formula & space group & theory & M$_{tot}$ [μB per formula unit] \\
\hline
BaAg$_{2}$VS$_{4}$ & I222 & WC & 1.00 \\
VGaF$_{6}$ & R-3 & WC & 2.0 \\